DFT results

r²SCAN predicts that Pt8Si2B (C2/m, #12) has a formation energy of -0.47 eV/atom.

r2SCAN+rVV10 gives C8H12N2O5 (P-1, #2) a distance to the next valence band of 0.01 eV.

r²SCAN gives ScMgPt2 (Cmmm) a volume of 16.6 Å³/atom.

r2SCAN+rVV10 gives Fr2Hg3Te2 (C2/m, #12) a mean Bader basin volume (Fr) of 42.5 Å³, a mean Bader basin volume (Hg) of 32.6 Å³ and a mean Bader basin volume (Te) of 48.6 Å³.

r2SCAN+U shifted to the HSE06 gap predicts that rhodochrosite (MnCO3) has an onset of direct absorption at 1 per μm of 5.59 eV, a calculated onset above band gap of 0.18 eV, an onset of direct absorption at 10 per μm of 5.85 eV, a direct absorption at 589 nm of 0.00 per μm and an efficiency of an ideal solar cell 0.5 μm thick by direct absorption of 0.0 %.

r2SCAN+rVV10 gives ZnSnSb2 (P-4m2, #115) an absorption of a small sphere in water (400 to 700 nm) of 6.9 μm²/μm³ and an absorption of a small sphere in water (700 to 1350 nm) of 2.6 μm²/μm³.

PET-OMAD-S (machine-learned potential) predicts that Ru3GaGe2 (P6/mmm) (P6/mmm order with 30% unlike pairs) has a formation energy of -0.01 eV/atom.

r²SCAN gives Ti3CrIr2 (Cmmm, #65) a states at Fermi level with spin-orbit coupling of 0.25 per eV per atom and a cohesive energy with spin-orbit coupling of 5.76 eV/atom.

r2SCAN+U+rVV10 predicts that VO(SO4)·6H2O (P-1, #2) has an elastic constant (C44) of 10.7 GPa, an elastic constant (C55) of 13.5 GPa, an elastic constant (C66) of 21.2 GPa, an elastic constant (C14) of -2.9 GPa, an elastic constant (C15) of -3.8 GPa and an elastic constant (C16) of 5.1 GPa.

HSE06 predicts that ordered AlAs0.5Sb0.5 (R-3m, #166) has a density of states within about 0.2 eV of the Fermi level of 0.301 states/eV per atom and a mean Fermi velocity of 9.655 10⁵ m/s.

HSE06 gives the K interstitial (K_i) in amorphous zirconium-oxygen (33.3 at.% Zr and 66.7 at.% O) (mean across sites) (remark: this method failed its lab check; a learned potential made the glass; the carrier often lies away from the defect) a transition level above valence band (+1/0) of 4.44 eV and a transition level below conduction band (+1/0) of 0.77 eV.

r2SCAN+D4 predicts that Zn2Te3I4 (P-3m1, #164) has a volume of 33.5 Å³/atom.

r2SCAN+D4 gives ordered Mg0.75Zn0.25Se0.25S0.25Te0.5 (Pmm2, #25) ((1,1) superlattice) an electron effective mass of 0.23 m_e.

PBEsol gives B2NP (I-42d, #122) (uniaxial [100] strain of -2%) a volume of 8.4 Å³/atom.

r²SCAN gives Ra2LaBiO6 (R-3, #148) a formation energy of -2.55 eV/atom.

r2SCAN+rVV10 with HSE06 band edges gives substitutional Li on the Hg site (Li_Hg) in ordered Hg0.25Zn0.75Se (Pmn21, #31) (at the defect's most favorable μ limit) a formation energy with Fermi level at valence band top (charge 0) of 0.80 eV and a formation energy with Fermi level at valence band top (charge -1) of 0.86 eV.

r²SCAN gives Ca2InGaO5 (Cmc21, #36) an electron mass (along a) of 0.32 m_e, an electron mass (along c) of 0.36 m_e and an electron mass (along b) of 0.38 m_e.

r2SCAN+rVV10 predicts that C28H34N4O2 (P-1, #2) has an electrons per atom (filled shells, C 2p) of 2.8, a band centre from the valence band top (filled shells, C 2p) of -5.66 eV, an electrons per atom (filled shells, H 1s) of 0.7, a band centre from the valence band top (filled shells, H 1s) of -6.16 eV, an electrons per atom (filled shells, O 2p) of 4.7 and a band centre from the valence band top (filled shells, O 2p) of -4.06 eV.

r2SCAN + spin-orbit coupling predicts that electrons in Mg2ZnTe3 (Cc, #9) has a highest power factor over relaxation time (300 K) of 15 ×10¹⁰ W/(m K² s), a highest power factor over relaxation time (600 K) of 40 ×10¹⁰ W/(m K² s) and a highest power factor over relaxation time (900 K) of 63 ×10¹⁰ W/(m K² s).

r²SCAN predicts that TaMoGe2Si2 (Amm2, #38) has a resistivity at 300 K of 16.3 μΩ cm.

r²SCAN predicts that Sc6Ga2O (Fm-3m, #225) has an elastic constant (C11) of 124 GPa, an elastic constant (C12) of 67.3 GPa and an elastic constant (C44) of 56.9 GPa.

r2SCAN+D3(BJ) gives substitutional As on the Te site (As_Te) (site 2 of 4) in ordered Hf0.5Ti0.5Te2 (P-3m1, #164) (1 out of 24) a substitution energy of 0.75 eV.

r²SCAN gives MgCu5 (C2/m) an electrons per atom (filled shells, Cu 3d) of 9.8 and a band centre from the Fermi level (filled shells, Cu 3d) of -3.12 eV.

r²SCAN gives TeO3 (R-3c) a shear modulus of 116 GPa, a Young's modulus of 259 GPa, a Poisson ratio of 0.12, a density of 6.32 g/cm³, a hydrostatic bulk modulus of 104 GPa and a universal anisotropy index of 2.6. In experiments on it, the density is 5.07 g/cm³.